1. TiSc2As3 [I4/mmm]: PBEsol+DMFT Sommerfeld constant 7.152 mJ/(mol K²)
2. Sn3SeS3 [Cmcm]: r²SCAN+rVV10 distance to the convex hull 127 meV per atom, cohesive energy Ec 3.57 eV per atom, N(EF) 0.38 per eV per atom, unrenormalized Sommerfeld coefficient γ0 6.37 mJ/(mol K²), crystal density 5.08 g/cm³, ΔEf with SOC -0.375 eV per atom
3. Ni5PdPt4 [P4/mmm]: PBEsol+DMFT Sommerfeld constant 70.71 mJ/(mol K²)
4. SnIn4CuS8 [R3m]: DFT-r2SCAN vibrational entropy at 50 K 59 J/(mol K), vibrational entropy at 100 K 165 J/(mol K), vibrational entropy at 200 K 344 J/(mol K), vibrational entropy at 298 K 469 J/(mol K), vibrational entropy at 600 K 703 J/(mol K), vibrational entropy at 1000 K 879 J/(mol K)